## Ga2S3 (Imm2)
r2SCAN meta-GGA results
constant-volume specific heat capacity at 298 K: 0.469 J g⁻¹ K⁻¹

## AgCuFeF6 (C2/c)
r2SCAN+U results
constant-volume specific heat capacity at 298 K: 0.568 J g⁻¹ K⁻¹

## La6CrGe2S14 (P1)
r2SCAN meta-GGA results
constant-volume specific heat capacity at 298 K: 0.356 J g⁻¹ K⁻¹

## BiFe2ScO6 (R3)
r2SCAN+U results
constant-volume specific heat capacity at 298 K: 0.433 J g⁻¹ K⁻¹

## Bi2(SeO3)2(SeO4) (C2/c)
r2SCAN meta-GGA results
constant-volume specific heat capacity at 298 K: 0.353 J g⁻¹ K⁻¹

## solid ethanol (C2H6O) (Pc)
r2SCAN+rVV10 results
constant-volume specific heat capacity at 298 K: 1.61 J g⁻¹ K⁻¹

## MoCr2Si6 (C222)
r2SCAN meta-GGA results
constant-volume specific heat capacity at 298 K: 0.500 J g⁻¹ K⁻¹